Simulation summary

Calculations on Nb5Fe3 (Im-3m) with r²SCAN yield a calculated density of 8.43 g cm⁻³, an energy above the convex hull of competing phases of 106 meV/atom, an E_coh per atom of 5.69 eV atom⁻¹ and a DOS at the Fermi level of 0.77 per eV per atom. With HISS, we obtain for ScAgCuIn (F-43m) a B_0 of 98 GPa. With r²SCAN, we obtain for AlGa2Nb5 (No. 140) a calculated VBM–CBM gap of 0.00 eV. With r²SCAN, we obtain for Zn4MgSe5 (No. 156) (remark: signs depend on the cell's orientation) a r33^ion of 0.05 pm/V, a r13^ion of -0.18 pm/V, a r51^ion of -0.03 pm/V and a r22^ion of 0.10 pm/V. With HSE06, we obtain for a nitrogen substitutional on oxygen (N_O) in In4Sc2O9 (No. 165) (at (x, y, z) = (0.04, 0.36, 0.92), Wyckoff 12g) (remark: further charges may be stable) a trap level E_t − E_v (3+/0) of 1.34 eV, a trap depth E_c − E_t (3+/0) of 2.67 eV, a trap level E_t − E_v (0/1-) of 2.14 eV and a trap depth E_c − E_t (0/1-) of 1.87 eV. With r2SCAN+U, we obtain for W2CrK3O9 (No. 164) a magnetization M of 0.00 μ_B/atom. With r²SCAN, we obtain for Ba3Mg3In8 (Immm) a second-order elastic constant C11 of 77.4 GPa, a second-order elastic constant C12 of 31.5 GPa, a second-order elastic constant C13 of 17.6 GPa, a second-order elastic constant C22 of 57.9 GPa, a second-order elastic constant C23 of 24.0 GPa and a second-order elastic constant C33 of 65.0 GPa. Calculations on Ba2CuHfS5 (Cmc21) with r2SCAN+rVV10 yield an ω_p of 1.59 eV, a Fermi velocity v_F (rms) of 2.56 ×10⁵ m/s, a bulk resistivity × electron mean free path of 51.8 ×10⁻¹⁶ Ω m², a plasma frequency along the direction where it is lowest of 0.39 eV, a max. plasma freq. of 2.41 eV and a best-axis ρλ of 23.3 ×10⁻¹⁶ Ω m². Calculations on MnZr2Ta (No. 71) with TM yield an atomic volume of 17.9 Å³/atom. Calculations on Ti3Si (No. 59) with AM05 yield a calculated VBM–CBM gap of 0.00 eV. With r²SCAN, we obtain for Ir2Co3 (No. 12) a mean Co Bader volume of 10.1 Å³ and a mean Ir Bader volume of 16.2 Å³. With r2SCAN+rVV10 with HSE06 band edges, we obtain for rhombohedral AgScO2(0001) on a tetragonal BaMoO4(001) substrate a ΔE_v (AgScO2 relative to BaMoO4) of 3.51 eV and a ΔE_c (AgScO2 relative to BaMoO4) of 1.51 eV. Calculations on BiSrS2F (No. 129) with r2SCAN+rVV10 shifted to the HSE06 gap yield a static index of refraction (electronic only) of 3.21, a high-frequency dielectric constant of 10.3, a refractive index n (λ = 589 nm) of 3.91, an optical birefringence (λ → ∞) of 0.975, a birefringence Δn at 589 nm of 1.617 and a direct absorption edge (α = 1 μm⁻¹) of 1.22 eV. With r²SCAN, we obtain for Pd2YSr (No. 123) an optical dielectric constant (real part, 633 nm) of -6.3 and a dielectric loss factor ε″ at 633 nm wavelength of 13. Calculations on ScNiGa3 (Pnma) with r²SCAN yield a modulus of the nickel nuclear quadrupole coupling e²Qq/h of 4.50 MHz and a highest pure quadrupole resonance frequency of nickel of 2.37 MHz. Calculations on an Al7S10(11-20) slab (No. 155) (S-terminated, with 2 S beneath, from the bulk band edges) with r²SCAN yield a VBM depth below vacuum of 6.25 eV.